compound & symmetry & case & theory & remark & result \\
\hline
HfNbCu & P4/nmm & - & r2SCAN & - & interband ε2 (0.5 eV) 41; interband ε2 (0.75 eV) 30; interband ε2 (1 eV) 26; interband ε2 (1.25 eV) 26; interband ε2 (1.5 eV) 21; interband ε2 (2 eV) 24 \\
YPt$_{2}$Sn & P6$_{3}$/mmc & - & PBEsol+SOC & - & plasma energy (a) 5.0 eV; plasma energy (c) 2.9 eV \\
IrAgCu$_{3}$ & Cm & (001) plane strained biaxially by +3.6% & SOGGA11 & - & volume 14.7 Å³/atom \\
YSc4 & C2/m & neutral Sc-on-Y antisite, 30-atom cell, Y-rich & LDA & doubtful: it includes the strain energy of another functional's geometry & formation energy 0.09 eV \\
CsGeO$_{6}$I & P312 & - & SevenNet-0 (machine-learned potential) & - & lowest optical phonon at the zone centre (negative if imaginary) 47.49 cm⁻¹ \\
C$_{6}$H$_{4}$S$_{4}$ & P2$_{1}$/c & pressure: 3 GPa & HISS & - & calculated band gap 2.25 eV \\
Ir$_{4}$PtBe$_{16}$Ge$_{3}$ & P$\bar{4}$3m & - & r2SCAN & - & shear modulus 101.3 GPa; Young's modulus 258 GPa \\
NbMoCu$_{2}$Al$_{4}$ & C222 & - & MACE-MPA-0 (machine-learned potential) & - & transverse speed of sound in a polycrystal 3.010 km/s; elastic Debye temperature 409.6 K \\
AlP(110) covered by cubic La(100) & - & - & r2SCAN+rVV10 & - & shortest distance across 2.91 Å; interface dipole -1.85 eV \\
TbBi2O4Cl & P4/mmm & at 600 K & r2SCAN & - & median speed (heat carriers along the worst direction) 1.2 km/s; median lifetime (heat carriers along the worst direction) 12 ps \\
TmCd2 & P6/mmm & - & r2SCAN & 4f moments left out & magnetic moment 0.00 μB/atom \\
Pt$_{2}$Cu$_{2}$ZnGa$_{2}$ & C2/m & - & r2SCAN & - & elastic constant (C11) 262 GPa; elastic constant (C12) 148 GPa; elastic constant (C13) 117 GPa; elastic constant (C22) 213 GPa; elastic constant (C23) 124 GPa; elastic constant (C33) 196 GPa \\